Computed values

We ran r2SCAN+rVV10 on TaSb3O7 (P-1) and found that its density is 6.81 g/cm3, its energy relative to the most stable decomposition products is 105 meV/atom and its E$_{coh}$ per atom is 5.24 eV/atom.